First-principles data

arsenic selenide (As2Se3) [C2/m] was studied in PBEsol+D3(BJ), where its volume of the conventional unit cell (20 atoms) equals 434.0 Å³.
Within DFT (PBE), AuSbSSe [Amm2] is found to have a volume of the unit cell (8 atoms) of 180.7 Å³.